formula, symmetry, case, functional, result
La4Ac2B2N7, "C2/m, no. 12", "wavelength: 633, thickness: 10", r2SCAN+rVV10, lowest plasma energy Ep over electric-field directions 0.50 eV; photon-energy span of the optically clear window above the lowest-lying plasmon mode 0.29 eV; 633 nm reflectivity 24 %; plasmonic quality factor −ε1/ε2 at 633 nm 0.00; lightness index L* 57; CIE a* 0.00
intermetallic MgCuSn, "P4/nmm, no. 129", -, r²SCAN, lowest plasma energy Ep over electric-field directions 4.86 eV; solar absorptivity of a planar surface 39 %; plasmonic quality factor −ε1/ε2 at 633 nm 0.00; 633 nm reflectivity 29 %
lithium silver hydride (Li4AgH3), "R-3m, no. 166", -, r²SCAN, lowest plasma energy Ep over electric-field directions 0.23 eV; solar absorptivity of a planar surface 40 %; intermediate-to-maximum principal plasma frequency ratio 1
zirconium titanium telluride (Zr4TiTe4), "I4/m, no. 87", "wavelength: 633, thickness: 10", r²SCAN, lowest plasma energy Ep over electric-field directions 2.43 eV; intermediate-to-maximum principal plasma frequency ratio 1; 633 nm reflectivity 50 %; plasmonic quality factor −ε1/ε2 at 633 nm 0.07; lightness index L* 72; CIE a* 4
lithium antimonide (LiSb), "P4/mmm, no. 123", -, r²SCAN, lowest plasma energy Ep over electric-field directions 4.57 eV; solar absorptivity of a planar surface 23 %; plasmonic quality factor −ε1/ε2 at 555 nm 7.53; 555 nm reflectivity 68 %; 555 nm reflectivity contrast between light polarizations 83 points
RbZr3C2O2, "R-3m, no. 166", "wavelength: 633, thickness: 10", GGA-PBEsol, lowest plasma energy Ep over electric-field directions 0.38 eV; photon-energy span of the optically clear window above the lowest-lying plasmon mode 0.00 eV; 633 nm reflectivity 39 %; plasmonic quality factor −ε1/ε2 at 633 nm 0.04; lightness index L* 55; CIE a* 16
ThGeTe, I4/mmm, -, r2SCAN+D4, lowest plasma energy Ep over electric-field directions 1.65 eV; plasmonic quality factor −ε1/ε2 at 633 nm 0.00; 633 nm reflectivity 33 %; solar absorptivity of a planar surface 55 %; luminous transmittance in daylight (10 nm film) 35 %
barium aluminum silicide (BaAl2Si2), "I4/mmm, no. 139", "wavelength: 532, thickness: 10", GGA-PBEsol, lowest plasma energy Ep over electric-field directions 4.23 eV; 532 nm reflectivity 56 %; plasmonic quality factor −ε1/ε2 at 532 nm 0.00; lightness index L* 79; CIE a* -1; b* value -3